Calculated properties

orthorhombic BaYbMnSe$_3$ in #63 | HSE06 hybrid DFT | calculated E$_g$ (direct): 1.22 eV
tungstenite (tungsten disulphide) in #194, Fe$_\text{W}$, at the defect's most favorable μ limit | r2SCAN+rVV10 with HSE06 band edges | E$_{form}$ at the VBM (q = +2): 2.61 eV | E$_{form}$ at the VBM (q = +1): 2.23 eV | E$_{form}$ at the VBM (q = 0): 2.44 eV | E$_{form}$ at the VBM (q = -1): 3.01 eV | E$_{form}$ at the VBM (q = -2): 4.35 eV | E$_{form}$ at the VBM (q = -3): 5.90 eV
Sc2Ti4O9 in Cc | r2SCAN+U | energy offset ΔE to the next same-spin valence band: 0.00 eV
monoclinic Tl$_2$WCl$_8$ in #12 | r2SCAN+rVV10 | EFG tensor eigenvalue V$_{zz}$ for Tl: 22.6 ×10²¹ V/m² | η of the EFG at Tl: 0.26 | EFG tensor eigenvalue V$_{zz}$ for W: 10.3 ×10²¹ V/m² | η of the EFG at W: 0.77